- ordered LuSBr₀.₅I₀.₅ in Pmm2: r²SCAN+D3(BJ) cell volume V (6 atoms) 180.1 Å³
- TiBr₂Cl in Ama2: rVV10 cell volume V (16 atoms) 426.9 Å³
- PdPt₈ in I4/mmm: r2SCAN cell volume V 274.7 Å³, number of atoms in the cell 18
- B₂TeSeS₂ in P-1: PET-MAD-S 1.6+D3(BJ) (machine-learned potential) cell volume V 303.5 Å³, number of formula units Z 2
- Sr2Zn3Ga in Fmmm: r2SCAN cell volume V 1202 Å³, number of atoms in the cell 48
- AlAsO₄ in I-4: r2SCAN cell volume V (12 atoms) 195.7 Å³, volume per atom 16.31 Å³
- SrCaTiO₄ in I4mm: PBE cell volume V (14 atoms) 186.2 Å³
- Sr₆N₂BiSb in Fm-3m: r2SCAN cell volume V (40 atoms) 1133 Å³, volume per atom 28.32 Å³
- In3GaAs3Sb in Pmm2: PET-MAD-S 1.6 (machine-learned potential) cell volume V (8 atoms) 227.2 Å³
- Ga₆AsN₅ in P31m: SevenNet-0 (machine-learned potential) cell volume V 161.7 Å³, number of atoms in the cell 12, volume per atom 13.47 Å³
- Hg₄Be₃Se₂Te₅ in R3m: PET-OMAD-S (machine-learned potential) cell volume V (hexagonal axes, 42 atoms) 1148 Å³
- KLuRuH₆ in F-43m: r2SCAN cell volume V (36 atoms) 371.8 Å³, volume per atom 10.33 Å³
- MgMnBi₂S₄Cl₂ in C2/m: HSE06 (remark: not the ground state) cell volume V (20 atoms) 463.6 Å³
- Co₂Pt₅Cu in I4/mmm: r2SCAN cell volume V (Z = 2) 222.7 Å³
- Mo in Im-3m: RPBE cell volume V (2 atoms) 31.92 Å³
- ZrNb₂N in P4/nmm: PBEsol cell volume V (Z = 2) 119.9 Å³, volume per atom 14.99 Å³
- Ni₄IrPd₃ in I4/mmm: r2SCAN cell volume V 205.8 Å³, number of formula units Z 2, volume per atom 12.86 Å³
- Ti4NbN5 in C2/m: r2SCAN cell volume V (20 atoms) 194.6 Å³, volume per atom 9.730 Å³
- LuNbO₄ in P2/c: PBE cell volume V 142.1 Å³, number of atoms in the cell 12, volume per atom 11.84 Å³
- KFeSSe in Cc: PBE (remark: not the ground state) cell volume V 419.7 Å³, number of atoms in the cell 16
- ScMnPd₄ in F-43m: SevenNet-0 (machine-learned potential) cell volume V 415.2 Å³, number of formula units Z 4
- Cu₈AgAl₄ in Pmm2: r2SCAN cell volume V 172.2 Å³, number of formula units Z 1
- Mo₃Ru₃Ga₂ in R3m: HSE06 cell volume V (hexagonal axes) 341.9 Å³, number of atoms in the cell 24
- Sn3SiGe4 in P-43m: GFN1-xTB (tight binding) cell volume V 213.3 Å³, number of formula units Z 1